First-principles data

Compound & Space group & Theory & Cell volume V [Å³] & Number of atoms in the cell \\
\hline
TlMgLi2 & Fm-3m, cubic & DFT (r2SCAN) & 301.4 & 16 \\